Simulation summary

CaNb2In4 (I4/mmm)
functional: PBEsol
cell volume per atom: 21.7 A^3/atom

AgCuAl$_{2}$O$_{4}$ (No. 187), silver-on-copper antisite defect (AgCu), Δμ at the growth limit of lowest defect ΔH$_{f}$
functional: r2SCAN with HSE06 band edges
formation energy ΔE$_{f}$ with the Fermi level at the center of the bandgap: 0.21 eV

CaCuSb (P63/mmc)
functional: r2SCAN
shear modulus μ: 39.3 GPa
modulus of elasticity: 96.2 GPa
Poisson's coefficient ν: 0.22
ρ: 5.34 g cm⁻³
bulk modulus of elasticity: 53.5 GPa
A^U: 0.60

LaCu7O12 (Im-3)
functional: r2SCAN+U
shear modulus μ: 96 GPa
modulus of elasticity: 249 GPa

ZnFeO(PO4) (Cc)
functional: r2SCAN+U
fractional change in magnetic moment per fractional change in volume: 0.09
bulk modulus of elasticity: 120 GPa

Y$_{6}$PdSe$_{3}$S$_{2}$ (No. 12)
functional: r2SCAN
volume-specific absorption cross-section σ$_{abs}$/V of a small sphere in H₂O (400–700 nm): 33 μm²/μm³
volume-specific absorption cross-section σ$_{abs}$/V of a small sphere in H₂O (700–1350 nm): 9.2 μm²/μm³

In$_{3}$BiSe (No. 11), neutral vacancy on the indium sublattice (VIn)
functional: r2SCAN+rVV10
total magnetic moment difference (cell with one vacancy minus perfect cell): 0.00 μB

In$_{3}$BiTe (No. 11)
functional: r2SCAN+rVV10
cell volume per atom: 31.9 A^3/atom

GdPdZn (No. 189)
functional: r2SCAN
maximum ρλ over the transport axes: 25.9 ×10⁻¹⁶ Ω m²

LiRaYS$_{3}$ (No. 63), at T = 300 K
functional: r2SCAN
cutoff frequency for 50% of the phonon heat transport in 100 nm grains: 77 1/cm
cutoff frequency for 90% of the phonon heat transport in 100 nm grains: 192 1/cm

CsK$_{2}$VF$_{6}$ (No. 14)
functional: r2SCAN+U shifted to the HSE06 gap
static index of refraction (electronic only): 1.45
ε$_{∞}$: 2.10
real refractive index (589 nm): 1.46
optical anisotropy Δn in the long-wavelength limit: 0.007
birefringence (λ = 589 nm): 0.007
V$_{d}$: 82

BiScS3 (R3c), at 300 K
functional: r2SCAN
ω at 50% κ$_{ph}$ accumulation: 32 1/cm
ω at 90% κ$_{ph}$ accumulation: 150 1/cm

LiMgAsO$_{4}$ (No. 63)
functional: r2SCAN
E$_{f}$: -2.18 eV atom⁻¹

W3Rh (Pm-3n)
functional: r2SCAN+SOC
average DOS within approximately ±0.2 eV of the Fermi level: 1.062 states/eV per atom

layered hexagonal MgMoN$_{2}$, +1.5% equibiaxial strain in (10$\bar{1}$0)
functional: HSE06
calculated lowest direct bandgap: 2.362 eV
strain energy: 7.947 meV atom⁻¹
average in-plane stress (tensile positive): 8.702 GPa

Mn(AsF$_{6}$)$_{2}$ (No. 2)
functional: r2SCAN+U+rVV10
45 component of the elastic stiffness tensor in Voigt notation: 4.2 GPa
46 component of the elastic stiffness tensor in Voigt notation: 1.1 GPa
56 component of the elastic stiffness tensor in Voigt notation: -3.7 GPa

Sc$_{2}$RhZn$_{3}$ (No. 166)
functional: r2SCAN
volume-specific absorption cross-section σ$_{abs}$/V of a small sphere in H₂O (400–700 nm): 19 μm²/μm³
volume-specific absorption cross-section σ$_{abs}$/V of a small sphere in H₂O (700–1350 nm): 6.8 μm²/μm³

Sr$_{2}$AgZn (No. 11)
functional: r2SCAN
principal component of the electric field gradient at the silver site: -5.59 ×10²¹ V/m²
quadrupole asymmetry parameter for silver: 0.78
principal component of the electric field gradient at the zinc site: 2.94 ×10²¹ V/m²
quadrupole asymmetry parameter for zinc: 0.55
size of the Zn NMR quadrupolar coupling C$_{Q}$: 8.68 MHz
maximum zinc nuclear quadrupole resonance (NQR) frequency: 2.47 MHz

ScMgZr4 (P21/m)
functional: r2SCAN
size of the Mg NMR quadrupolar coupling C$_{Q}$: 3.82 MHz
maximum magnesium nuclear quadrupole resonance (NQR) frequency: 1.06 MHz

TiAgAl$_{3}$ (No. 156), under 5 GPa pressure
functional: PBEsol+DMFT
maximum dynamically screened moment of a d shell in the paramagnetic state: 0.265 μB
largest unscreened (instantaneous) d-shell local moment: 1.710 μB
QP mass enhancement: 1.164

K$_{3}$CrH$_{6}$ (1 1 0) (No. 225), 5.9-Å-thick slab
functional: r2SCAN
net magnetic moment μ: 0.30 μ_B/atom

Ti$_{3}$Ir–a-Al$_{2}$O$_{3}$ interface
functional: r2SCAN
remark: a learned potential made the glass; this method failed a lab check: effective work function on HfO₂
metal gate effective work function: 3.76 eV

ReMn$_{2}$Ga (No. 225)
functional: HSE06
remark: doubtful: the cells may be in different spin or electronic states, so their differences needn't come from the stated change
E$_{f}$: 0.79 eV atom⁻¹

Zr$_{3}$Cu$_{2}$Zn (No. 65)
functional: r2SCAN
real part of the dielectric function at 633 nm: -0.11
imaginary part of the dielectric function at 633 nm: 19